Computed values

Crystal  Space group  Case  Method  Median mean free path of heat-carrying phonons [nm]  Median speed of heat-carrying phonons [km s⁻¹]  Median heat-carrier lifetime [ps]
Ba2SrSc2O6  No. 139  at 600 K  r2SCAN meta-GGA  4.6  2.7  2.3